We ran r²SCAN+rVV10 on orthorhombic Cu$_{2}$LiRbCl$_{4}$ (I222) and found that its unit cell volume is 386.7 Å³, its number of atoms in the cell is 16 and its volume per atom is 24.17 Å³.

We ran r²SCAN+rVV10 on GdI3 (R-3) and found that its unit cell volume (hexagonal axes) is 1031 Å³ and its number of atoms in the cell is 24.

We ran r²SCAN+rVV10 on ScTaO4 (Pc) and found that its conventional cell volume (Z = 2) is 128.7 Å³.

We ran PBEsol on hexagonal Y$_{3}$AgS$_{3}$TeSe (P-6) and found that its unit-cell volume is 325.3 Å³ and its number of formula units Z is 1.

We ran MACE-MPA-0 (machine-learned potential) on orthorhombic CoFe$_{3}$ (Cmmm) and found that its volume of the conventional unit cell (8 atoms) is 93.94 Å³.

We ran PBEsol on ThP2S6 (P42/m) and found that its unit cell volume (Z = 2) is 471.2 Å³ and its volume per atom is 26.18 Å³.

When Sr2GaAsTe5 (Cmc21) is calculated with r²SCAN+rVV10, the cell volume is 1138 Å³ and the number of atoms in the cell is 36.

We ran MACE-MPA-0 (machine-learned potential) on rhombohedral Sn$_{4}$CuCo$_{2}$ (R-3m) and found that its conventional cell volume (hexagonal axes) is 396.6 Å³ and its number of atoms in the cell is 21.

We ran PBEsol on SbFe3O6 (R3) and found that its unit-cell volume (hexagonal axes, Z = 3) is 319.8 Å³ and its volume per atom is 10.66 Å³.

We ran r2SCAN on NaNp2S3 (Immm) and found that its cell volume is 280.1 Å³ and its number of formula units Z is 2.

When Rb3Ti8N12 (P-3m1) is calculated with r2SCAN, the volume of the unit cell (Z = 1) is 299.0 Å³.

We ran optB88-vdW on NaV2O4 (C2/c) and found that its conventional cell volume is 315.6 Å³ and its number of atoms in the cell is 28.

We ran r2SCAN on monoclinic Ga$_{3}$AlSe$_{4}$Te$_{2}$ (Cm) and found that its volume of the conventional unit cell is 557.3 Å³, its number of formula units Z is 2 and its volume per atom is 27.86 Å³.

When tetragonal Ag$_{4}$Mg$_{2}$Sr (I4/mmm) is calculated with r2SCAN, the volume of the unit cell is 298.0 Å³ and the number of formula units Z is 2.

When rhombohedral sodium tantalate (R-3c) is calculated with r²SCAN+U, the conventional cell volume (hexagonal axes, 30 atoms) is 354.3 Å³.

We ran r2SCAN on Cu2ZrGa (P63/mmc) and found that its unit cell volume is 121.0 Å³, its number of atoms in the cell is 8 and its volume per atom is 15.12 Å³.

When monoclinic ZnCd$_{2}$MgO$_{4}$ (Cm) is calculated with MACE-MPA-0+D3(BJ) (machine-learned potential), the unit cell volume is 227.0 Å³ and the number of formula units Z is 2.

When Ti2SnO6 (P-31m) is calculated with r2SCAN, the unit-cell volume (Z = 1) is 96.75 Å³ and the volume per atom is 10.75 Å³.

We ran r²SCAN+rVV10 on monoclinic Cu$_{2}$BaCs$_{2}$Cl$_{6}$ (C2/m) and found that its volume of the unit cell (22 atoms) is 697.0 Å³ and its volume per atom is 31.68 Å³.

We ran r2SCAN on tetragonal In$_{2}$CdSiN$_{4}$ (I-42m) and found that its conventional cell volume is 217.6 Å³ and its number of formula units Z is 2.

We ran PBEsol on monoclinic Sn$_{2}$SiSeS$_{3}$ (Cm) and found that its unit cell volume is 366.9 Å³ and its number of formula units Z is 2.

We ran LDA on monoclinic ScYLi$_{2}$Se$_{4}$ (P2/m) and found that its unit cell volume (8 atoms) is 163.1 Å³.

When tetragonal In$_{2}$Pd$_{9}$Y (P4/mmm) is calculated with r2SCAN, the unit-cell volume is 196.8 Å³, the number of atoms in the cell is 12 and the volume per atom is 16.40 Å³.

When LiFe2GaRh2O8 (P212121) is calculated with r²SCAN+U, the cell volume (Z = 4) is 583.5 Å³.